Computed values

wurtzite SiGe by DFT-PBE → unit cell volume 88.30 Å³, number of formula units Z 2
La3Os (Pnma) by DFT-r2SCAN → unit cell volume (16 atoms) 501.6 Å³, volume per atom 31.35 Å³